First-principles data

NbVNi12In2 (I4/mmm, No. 139)
functional: PBEsol+DMFT
Sommerfeld coefficient γ: 8.00 mJ/(mol K²)

K2PtH4 (P42/mnm, No. 136)
functional: DFT-r2SCAN
heat capacity at 50 K and constant volume: 42.7 J/(mol K)
heat capacity at 100 K and constant volume: 65.8 J/(mol K)
heat capacity at 200 K and constant volume: 86.8 J/(mol K)
heat capacity at 298 K and constant volume: 102.9 J/(mol K)
heat capacity at 600 K and constant volume: 134.4 J/(mol K)
heat capacity at 1000 K and constant volume: 154.0 J/(mol K)

Sr3Al2SbO9 (P-3m1, No. 164)
functional: DFT-r2SCAN
distance to the convex hull: 37 meV per atom
energy of cohesion: 5.52 eV atom⁻¹
electronic DOS g(EF): 0.23 per eV per atom
unrenormalised electronic heat capacity coefficient: 8.1 mJ/(mol K²)
volumetric mass density: 5.60 g/cm³
ΔHf (incl. SOC): -2.803 eV atom⁻¹

TaCu2Zn (P4mm, No. 99)
functional: DFT-r2SCAN
distance to the convex hull: 90 meV per atom
energy of cohesion: 4.29 eV atom⁻¹
electronic DOS g(EF): 0.49 per eV per atom
unrenormalised electronic heat capacity coefficient: 4.64 mJ/(mol K²)
volumetric mass density: 11.39 g/cm³
ΔHf (incl. SOC): 0.014 eV atom⁻¹

Sc2PdGa (P4/mmm, No. 123)
functional: DFT-r2SCAN
distance to the convex hull: 4 meV per atom
energy of cohesion: 4.54 eV atom⁻¹
electronic DOS g(EF): 0.47 per eV per atom
unrenormalised electronic heat capacity coefficient: 4.40 mJ/(mol K²)
volumetric mass density: 6.04 g/cm³

delafossite copper aluminum oxide (CuAlO2) (R-3m, No. 166), element: Cu
functional: r2SCAN, harmonic
high-to-low edge ratio of the lowest-lying vibrational band gap at the r2SCAN level (1 if no gap opens): 1
zero-point energy (ZPE) calculated with r2SCAN: 78.1 meV per atom
DFT (r2SCAN) vibrational entropy at T = 298 K: 64.4 J/(mol K)
average vibrational frequency of Cu (r2SCAN): 174 cm-1
average force constant of the Cu atoms from the r2SCAN meta-GGA: 173 N/m
r2SCAN rms vibrational amplitude of Cu per Cartesian direction at 0 K: 0.0445 angstrom
experiment: standard entropy = 16 cal/(mol K) (298 K)

Nb3NiB7 (Cmcm, No. 63)
functional: DFT-r2SCAN
distance to the convex hull: 95 meV per atom
energy of cohesion: 6.71 eV atom⁻¹
electronic DOS g(EF): 0.33 per eV per atom
unrenormalised electronic heat capacity coefficient: 8.7 mJ/(mol K²)
volumetric mass density: 6.83 g/cm³

Ti2BiAs (R-3m, No. 166)
functional: PBEsol+DMFT
Sommerfeld coefficient γ: 6.348 mJ/(mol K²)

Hg2CdS3 (Cmc21, No. 36)
functional: r2SCAN+rVV10
heat capacity at 50 K and constant volume: 62.4 J/(mol K)
heat capacity at 100 K and constant volume: 96.6 J/(mol K)
heat capacity at 200 K and constant volume: 130.2 J/(mol K)
heat capacity at 298 K and constant volume: 139.8 J/(mol K)
heat capacity at 600 K and constant volume: 147.0 J/(mol K)
heat capacity at 1000 K and constant volume: 148.8 J/(mol K)

TaAu6Ni (P4/mmm, No. 123)
functional: PBEsol+DMFT
Sommerfeld coefficient γ: 29.856 mJ/(mol K²)

alpha-magnesium hydride (MgH2)
functional: PET-OMAD-S (machine-learned potential)
entropy S at T = 298.15 K: 32.61 J/(mol K)
experiment: standard entropy = 31.1 J/(mol K) (single crystal, 298 K)

Ti3GaC (Pm-3m)
functional: PBEsol+DMFT
Sommerfeld coefficient γ: 8.495 mJ/(mol K²)